Computed values

Formula; Symmetry; Functional; Nearest neighbours (Y–Te) [Å]; Nearest neighbours (Th–Te) [Å]; Nearest neighbours (Rb–Te) [Å]
monoclinic Rb3YTh2Te6; #12; r2SCAN+rVV10; 3.12; 3.17; 3.58